According to DFT (r2SCAN), UHgPb2O8 [Pmmm] has a magnetic moment per atom of 0.00 μB per atom.
At the DFT (r2SCAN) level, the Ga3Ni3Ge2 (10-14) surface [R3m] (spin polarisation off) shows a γ_surf of 1.11 J m-2.
According to PET-OMat-S (machine-learned potential), hexagonal Gd2O3 [P-3m1] has a lowest zone-center optical phonon frequency (negative if imaginary) of 97.54 cm-1.
According to r2SCAN+rVV10 shifted to the HSE06 gap, Dy2CBrCl [P3m1] has a n_⊥c (λ = 589 nm) of 2.41 and a refractive index n in the crystallographic c direction at λ = 589 nm of 2.58.
At the DFT (PBEsol) level, Sr3PtO4 [I4/mmm] shows a lowest zone-center optical phonon frequency (negative if imaginary) of 17.90 cm-1, an average ε_∞ of 5.030, a directionally averaged long-wavelength refractive index of 2.243 and an optical birefringence (extraordinary minus ordinary) of -0.201.
At the DFT (r2SCAN) level, Ge4SnS3Se2 [Imm2] (remark: doubtful: it relaxed to a cell whose proportions differ from the given one's by over 8%) shows a formation energy of -0.20 eV per atom.
At the r2SCAN with HSE06 band edges level, a Vac_O center in BaNO3Cl [Pnma] (position 8d, fractional coordinates 0.07, 0.55, 0.35, host decomposition products as chemical reservoirs) (remark: further charges may be stable) shows an energy of defect formation with the Fermi level at the gap centre of 1.02 eV.
At the r2SCAN with HSE06 band edges level, Tm on In's site in Cu2In2Se3S [C2] (in the growth that favours it most) shows a formation energy E_f of the defect with charge 0 for a Fermi level at the top of the valence band of 1.23 eV.
At the DFT (r2SCAN) level, ZnLa2Ge2 [C2/m] shows an average Bader volume per La atom of 24.4 Å^3, an average Bader volume per Zn atom of 19.3 Å^3 and an average Bader volume per Ge atom of 28.2 Å^3.
According to r2SCAN+rVV10, amorphous La49Hf26Ba25 oxynitride with 13% N (remark: a learned potential made the glass; this method failed its lab check; its conductivities tend to be low) has an AF thermal conductivity at 600 K of 0.706 W/(m·K).
At the r2SCAN+rVV10 level, In2MgTe4 [R-3m] shows a VB1–VB2 splitting of 0.00 eV.
According to MACE-MPA-0 (machine-learned potential), AuLiH2 [R-3m] has a lowest zone-center optical phonon frequency (negative if imaginary) of 220.6 cm-1.